Simulation summary

Q: What does MEAM (force field) give for Co4 Fe1 Ni3 (space group P3m1)?
A: The cell volume V is 88.90 Å³, the number of atoms in the cell is 8 and the volume per atom is 11.11 Å³.

Q: What does r2SCAN give for Br4 Cs1 Nb1 S1 (space group C2)?
A: The cell volume V (14 atoms) is 485.4 Å³.

Task: estimate the PET-OMAD-S (machine-learned potential) result for BiSb (bismuth antimonide) (space group Pm-3m).
Answer: unit-cell volume 55.99 Å³ and number of formula units Z 1

Q: What does r2SCAN give for ZrCuAs2 (space group I4/mmm)?
A: The unit cell volume (16 atoms) is 271.8 Å³ and the volume per atom is 16.99 Å³.

Q: What does r2SCAN give for Ga1 In1 La2 (space group P4/mmm)?
A: The cell volume V (4 atoms) is 115.5 Å³.

Task: estimate the PBE result for Re2 Ta1 Ti1 (space group P2/m).
Answer: conventional cell volume 63.26 Å³, number of formula units Z 1 and volume per atom 15.82 Å³

Task: estimate the PBEsol+D3(BJ) result for MgGa4As4Se (space group R3m).
Answer: unit-cell volume (hexagonal axes, Z = 3) 693.0 Å³ and volume per atom 23.10 Å³

Task: estimate the r²SCAN+rVV10 result for CdSeO4 (cadmium selenate) (space group Cmcm).
Answer: unit cell volume (Z = 4) 334.3 Å³ and volume per atom 13.93 Å³

Task: estimate the r²SCAN+rVV10 result for I8 Na2 Sn3 (space group C2/m).
Answer: unit-cell volume (Z = 2) 1032 Å³

Q: What does r2SCAN give for Co3 Pd1 (space group P63/mmc)?
A: The unit cell volume is 95.12 Å³, the number of formula units Z is 2 and the volume per atom is 11.89 Å³.

Q: What does r2SCAN give for Ag2 Cu1 S2 (space group Immm)?
A: The unit cell volume is 199.0 Å³ and the number of formula units Z is 2.

Task: estimate the B3LYP result for C15 LaPt2 (space group Fd-3m).
Answer: unit-cell volume (Z = 8) 502.6 Å³

Task: estimate the TM result for Y1 Zn2 Zr1 (space group Fm-3m).
Answer: volume of the conventional unit cell 317.7 Å³, number of formula units Z 4 and volume per atom 19.85 Å³

Task: estimate the r²SCAN+U result for Ca1 Fe1 O4 Sc1 (space group Pnma).
Answer: unit cell volume (28 atoms) 374.1 Å³ and volume per atom 13.36 Å³

Q: What does r2SCAN give for Bi3AsO6 (space group C2/c)?
A: The unit cell volume (80 atoms) is 1328 Å³.

Q: What does vdW-DF-C09 give for C2 Ca1 Ni1 (space group Amm2)?
A: The unit cell volume (8 atoms) is 98.25 Å³.